Calculated properties

Within DFT-PBEsol, rock-salt SrS (Fm-3m) (-0.5% uniaxial deformation along [001]) is found to have a theoretical smallest direct gap of 2.755 eV. As measured, unstrained SrS (NaCl type, Fm-3m) has a smallest direct gap of 4.83 eV (single crystal, 2 K, direct gap at X point).

Within r²SCAN+rVV10, Th5SiBi3 (P63/mcm) is found to have a magnetic moment of 0.00 μB/atom.

Within DFT-PBE, CsCr5Te8 (C2/m) is found to have a largest atomic moment of 2.97 μB, a magnetisation of 0.09 T, a size of the spin polarisation at Fermi level of 60 % and a lead of parallel spins over the best other order of -6 meV per magnetic atom.

Within G0W0 from r²SCAN, before the exciton, CsBrCl2 (Pnma) is found to have a theoretical band gap by G0W0, before the exciton of 5.46 eV.

HfNb3C4 (Pm-3m) was studied in DFT (LDA), where its formation energy equals -0.75 eV/atom.

K2BaNb2O7 (I4/mmm) was studied in DFT-HSE06, where its theoretical least direct gap equals 3.23 eV.

ZnBe4SeS4 (Imm2) was studied in DFT-HSE06, where its theoretical least direct gap equals 2.94 eV, its density equals 3.24 g/cm³ and its energy above competing phases equals 59 meV/atom.

Within r²SCAN+rVV10, FeCoIr2 (P4/mmm) is found to have a volume of 12.9 Å³/atom.